DFT results

Task: estimate the r²SCAN+U result for cubic GaB$_4$O$_6$N [F$\bar{4}$3m] (nonmagnetic calculation).
Answer: bulk modulus 275 GPa

Task: estimate the DFT-r2SCAN result for ScHf3Co8 [R3m].
Answer: bulk modulus 171 GPa

Q: What does DFT-r2SCAN give for HfNiRuZn [Pmmm]?
A: The bulk modulus is 186 GPa.

Task: estimate the DFT-r2SCAN result for monoclinic Nb$_4$NiC$_2$S$_4$ [P2/m].
Answer: bulk modulus 136 GPa